Calculated properties

## CaAu2(SO4)4 in C2/m, holes
HSE06 + spin-orbit coupling results
remark: The holes are so heavy that they may hop rather than move in bands, which the calculation assumes
maximum PF/τ at 300 K: 4.6 ×10¹⁰ W/(m K² s)
maximum PF/τ at 600 K: 4.2 ×10¹⁰ W/(m K² s)
maximum PF/τ at 900 K: 3.9 ×10¹⁰ W/(m K² s)

## monoclinic IrBiAs in P21/c, holes in the valence band
r2SCAN + spin-orbit coupling results
remark: The undoped crystal's own electrons and holes change the coefficient by 10 μV/K or more up to 10¹⁸ per cm³ at 300 K, up to 10²⁰ at 600 K and up to 10²⁰ at 900 K, and the second set's often at heavier doping and lower temperature too. Those values hang on the gap, and on giving electrons and holes the same relaxation time. r2SCAN usually makes a gap too narrow. HSE06 gives these bands a gap of 0.35 eV
maximum PF/τ at 300 K: 12 ×10¹⁰ W/(m K² s)
maximum PF/τ at 600 K: 35 ×10¹⁰ W/(m K² s)
maximum PF/τ at 900 K: 54 ×10¹⁰ W/(m K² s)

## ilmenite CdSnO3, holes in the valence band
HSE06 + spin-orbit coupling results
maximum PF/τ at 300 K: 33 ×10¹⁰ W/(m K² s)
maximum PF/τ at 600 K: 39 ×10¹⁰ W/(m K² s)
maximum PF/τ at 900 K: 42 ×10¹⁰ W/(m K² s)

## tetragonal Ag2HgSnS4 in I-42m, mobile electrons
r2SCAN + spin-orbit coupling results
remark: The undoped crystal's own electrons and holes change the coefficient by 10 μV/K or more up to 10¹⁸ per cm³ at 600 K and up to 10¹⁹ at 900 K, and the second set's often at heavier doping and lower temperature too. Those values hang on the gap, and on giving electrons and holes the same relaxation time. r2SCAN usually makes a gap too narrow. HSE06 gives these bands a gap of 0.96 eV
maximum PF/τ at 300 K: 1.0 ×10¹⁰ W/(m K² s)
maximum PF/τ at 600 K: 3.0 ×10¹⁰ W/(m K² s)
maximum PF/τ at 900 K: 5.8 ×10¹⁰ W/(m K² s)

## ReTe2 in P-1, holes
HSE06 + spin-orbit coupling results
maximum PF/τ at 300 K: 10 ×10¹⁰ W/(m K² s)
maximum PF/τ at 600 K: 20 ×10¹⁰ W/(m K² s)
maximum PF/τ at 900 K: 28 ×10¹⁰ W/(m K² s)

## Cs3BAs2 in C2/c, electrons
HSE06 + spin-orbit coupling results
maximum PF/τ at 300 K: 10 ×10¹⁰ W/(m K² s)
maximum PF/τ at 600 K: 26 ×10¹⁰ W/(m K² s)
maximum PF/τ at 900 K: 34 ×10¹⁰ W/(m K² s)

## HgCd2SeS2 in Cmc21, holes
r2SCAN + spin-orbit coupling results
remark: The undoped crystal's own electrons and holes change the coefficient by 10 μV/K or more up to 10¹⁸ per cm³ at 900 K, and the second set's often at heavier doping and lower temperature too. Those values hang on the gap, and on giving electrons and holes the same relaxation time. r2SCAN usually makes a gap too narrow. HSE06 gives these bands a gap of 1.34 eV
maximum PF/τ at 300 K: 8.6 ×10¹⁰ W/(m K² s)
maximum PF/τ at 600 K: 26 ×10¹⁰ W/(m K² s)
maximum PF/τ at 900 K: 43 ×10¹⁰ W/(m K² s)

## rhombohedral TbH2Br in R-3m, holes in the valence band
r2SCAN + spin-orbit coupling results
maximum PF/τ at 300 K: 5.5 ×10¹⁰ W/(m K² s)
maximum PF/τ at 600 K: 11 ×10¹⁰ W/(m K² s)
maximum PF/τ at 900 K: 15 ×10¹⁰ W/(m K² s)